DFT results

Q: What does optB86b-vdW give for a (001) thin film of La3Pt3P2 (≈8-Å-thick layer with the outermost Pt substituted by Au, indices in the ordered crystal's lattice basis)?
A: The density of electronic states g(E) within roughly 0.2 eV on either side of the Fermi level is 0.618 states/eV per atom.

Task: estimate the DFT-HSE06 result for a (110) thin film of LaYRhCu (about 10 Å thick, with scandium in place of the outermost lanthanum) (remark: doubtful).
Answer: density of electronic states g(E) within roughly 0.2 eV on either side of the Fermi level 0.730 states/eV per atom